Calculated properties

formula; space group; system; method; formation energy at the VBM for charge state 0 [eV]; formation energy at the VBM for charge state -1 [eV]
Sn₂MgO₃; Pnma; Li-for-Mg substitution (LiMg), growth conditions giving the lowest defect formation energy; r2SCAN with HSE06 band edges; 0.67; 0.71